Computed values

[r²SCAN+rVV10] Ba2HgTe2F2 (P-4m2): conduction-band effective mass = 0.31 m_0